DFT results

| Crystal | Space group | Method | Heat capacity at constant volume (50 K) [J/(mol K)] | Heat capacity at constant volume (100 K) [J/(mol K)] | Heat capacity at constant volume (200 K) [J/(mol K)] | Heat capacity at constant volume (298 K) [J/(mol K)] | Heat capacity at constant volume (600 K) [J/(mol K)] | Heat capacity at constant volume (1000 K) [J/(mol K)] |
|---|---|---|---|---|---|---|---|---|
| ZnIn$_2$Te$_2$Se$_2$ | P1 | r²SCAN+rVV10 | 77.0 | 130.2 | 161.0 | 168.0 | 172.9 | 174.3 |
| LiCo5S8 | F-43m | DFT (r2SCAN) | 35 | 127 | 253 | 300 | 336 | 344 |
| neodymium iron oxide Nd$_3$FeO$_6$ | Cmc2$_1$ | r²SCAN+U | 36 | 92 | 167 | 203 | 236 | 244 |
| Cu$_3$POSe$_3$ | Cm | DFT (r2SCAN) | 67.2 | 121.6 | 164.8 | 179.2 | 192.8 | 196.8 |
| ordered BaTe$_{0.75}$S$_{0.25}$ | Pmmm | r²SCAN+rVV10 | 29.4 | 42.8 | 48.0 | 49.0 | 49.6 | 49.8 |
| barium strontium oxide BaSr$_5$O$_6$ | C2/m | DFT (r2SCAN) | 64 | 157 | 244 | 271 | 292 | 296 |
| nickel gallium oxide Ni$_2$GaO$_4$ | Fd-3m | r²SCAN+U | 12.6 | 49.7 | 107.8 | 136.5 | 163.1 | 170.1 |
| barium rhenium oxide Ba$_2$ReO$_5$ | Pnma | DFT (r2SCAN) | 47.2 | 90.4 | 138.4 | 163.2 | 188.0 | 195.2 |